DFT results

Sc3TeSe (space group P21/m) by DFT (r2SCAN) → unit cell volume 237.1 Å³, number of formula units Z 2
SSb2Sc3 (space group Immm) by PET-OMAD-S (machine-learned potential) → unit cell volume (Z = 2) 263.4 Å³, volume per atom 21.95 Å³
defect stannite ZnGa2Se4 (space group I-42m) by PET-OMAD-S (machine-learned potential) → unit cell volume (Z = 2) 327.0 Å³, volume per atom 23.35 Å³
W2MoSi6 (space group Fmmm) by PET-OMAD-S (machine-learned potential) → unit cell volume 480.3 Å³, number of formula units Z 4